Calculated properties

formula  symmetry  method  remark  result
Ti3CuO  Cmcm  r2SCAN+rVV10  -  net moment per formula unit 0.00 μB
HfV4O12  P21  HSE06 hybrid DFT  -  net magnetisation per formula unit 0.00 Bohr magnetons
SbO2(OH)  P21/c  r2SCAN meta-GGA  -  magnetic moment 0.00 μB/formula unit
ZnAlPSe  Pca21  r2SCAN+rVV10  -  net moment per formula unit 0.00 μB
Fe3Zn  R-3m  DFT-LDA  -  total magnetic moment 0.00 μB/formula unit
(NO)(BF4)  P212121  r2SCAN+rVV10  -  net moment per formula unit 0.00 μB
L12 NiPt3  -  DFT-LDA  doubtful; other calculations of this phase find no net moment  M_tot 1.04 μB per formula unit
tetragonal Nb5Ge3  -  RPBE  -  magnetic moment per formula unit 0.00 μB
Ba5Ti4MoO15  Cmmm  r2SCAN+U  -  net magnetic moment 0.00 μB per formula unit
TaRu3  P-6m2  revTPSS  -  total magnetic moment 0.00 μB/formula unit
MgCuO3  R-3  r2SCAN+D3(BJ)  another spin order may be lower  net moment 1.0 μB/formula unit
Sc3Al4Se  P4/mmm  r2SCAN meta-GGA  -  total magnetic moment 0.00 μB/formula unit